Within r2SCAN, Al₆Sr₁₃Si₈O (space group C2/m, no. 12) is found to have a unit cell volume (56 atoms) of 1583 Å³.
Within r2SCAN+rVV10, Na₃CmCl₆ (space group R3, no. 146) is found to have a unit cell volume (hexagonal axes) of 780.0 Å³ and a number of atoms in the cell of 30.
GaCu₃Mg₂ (space group P6₃/mmc, no. 194) was studied in PBEsol, where its unit cell volume (12 atoms) equals 172.5 Å³ and its volume per atom equals 14.37 Å³.
Ir₇Co₃Fe₂ (space group Cmmm, no. 65) was studied in HSE06, where its unit cell volume (Z = 2) equals 324.6 Å³.
Within WC, Al₃As₂Sb (space group P3m1, no. 156) is found to have a unit cell volume (6 atoms) of 149.4 Å³.
Pd₂SeS (space group P-4m2, no. 115) was studied in r2SCAN, where its unit cell volume equals 81.28 Å³ and its number of formula units Z equals 1.
Within PET-OMat-S (machine-learned potential), Cr₂WVN₂ (space group P4mm, no. 99) is found to have a unit cell volume (6 atoms) of 61.56 Å³ and a volume per atom of 10.26 Å³.
Bi₄CaSrBa₂Ag₄ (space group C2/m, no. 12) was studied in SevenNet-0 (machine-learned potential), where its unit cell volume equals 758.8 Å³ and its number of formula units Z equals 2.